strontium scandium iridium oxide SrScIrO6 in #149 | r²SCAN | Sc 3d orbital occupancy per atom: 1.2 | band center ε_3d − EF of occupied Sc states: -3.16 eV | Ir 5d orbital occupancy per atom: 5.8 | band center ε_5d − EF of occupied Ir states: -5.81 eV | O 2p orbital occupancy per atom: 4.9 | band center ε_2p − EF of occupied O states: -2.76 eV
Nb6PtSb in Pm-3 | r²SCAN | Sb 5p orbital occupancy per atom: 3.3 | band center ε_5p − EF of occupied Sb states: -4.54 eV
magnesium chromium fluoride MgCrF5 in #71 | r2SCAN+U | Cr 3d orbital occupancy per atom: 3.8 | Cr 3d-band center vs. VBM (occupied states): -2.13 eV | F 2p orbital occupancy per atom: 5.7 | F 2p-band center vs. VBM (occupied states): -3.76 eV
intermetallic ScMgGaSn in #47 | r²SCAN | Sn 5s orbital occupancy per atom: 1.4 | band center ε_5s − EF of occupied Sn states: -7.87 eV | Sn 5p orbital occupancy per atom: 3.2 | band center ε_5p − EF of occupied Sn states: -3.25 eV
C16H12BF4FeNO2 in #2 | r2SCAN+rVV10 | F 2p orbital occupancy per atom: 5.6 | F 2p-band center vs. VBM (occupied states): -3.88 eV
intermetallic MgIn2GaSn2 in #72 | r²SCAN | In 5s orbital occupancy per atom: 1.4 | band center ε_5s − EF of occupied In states: -4.57 eV | In 5p orbital occupancy per atom: 1.7 | band center ε_5p − EF of occupied In states: -3.55 eV | Ga 4s orbital occupancy per atom: 1.4 | band center ε_4s − EF of occupied Ga states: -5.45 eV
CrNbTe4 in P2/m | r2SCAN+rVV10 | Te 5p orbital occupancy per atom: 4.3 | band center ε_5p − EF of occupied Te states: -2.95 eV
intermetallic MgHfCoPt in #216 | r²SCAN | Hf 5d orbital occupancy per atom: 3.3 | band center ε_5d − EF of occupied Hf states: -2.75 eV | Co 3d orbital occupancy per atom: 7.9 | band center ε_3d − EF of occupied Co states: -2.03 eV | Pt 5d orbital occupancy per atom: 9.0 | band center ε_5d − EF of occupied Pt states: -4.14 eV
C11H6ClMnO4S in P-1 | r2SCAN+rVV10 | O 2p orbital occupancy per atom: 4.4 | O 2p-band center vs. VBM (occupied states): -6.29 eV | S 3p orbital occupancy per atom: 4.2 | S 3p-band center vs. VBM (occupied states): -2.26 eV | Cl 3p orbital occupancy per atom: 5.1 | Cl 3p-band center vs. VBM (occupied states): -2.98 eV
intermetallic BaSr2Pd2 in #127 | r²SCAN | Ba 5p orbital occupancy per atom: 6.0 | band center ε_5p − EF of occupied Ba states: -14.06 eV | Pd 4d orbital occupancy per atom: 9.7 | band center ε_4d − EF of occupied Pd states: -2.52 eV
Li4Ni3Mn(PO4)4 in Pm | r2SCAN+U | O 2p orbital occupancy per atom: 5.1 | O 2p-band center vs. VBM (occupied states): -4.27 eV
K2Li3I5 in C2/m | r2SCAN+rVV10 | K 3p orbital occupancy per atom: 6.0 | K 3p-band center vs. VBM (occupied states): -12.73 eV | I 5p orbital occupancy per atom: 5.7 | I 5p-band center vs. VBM (occupied states): -1.13 eV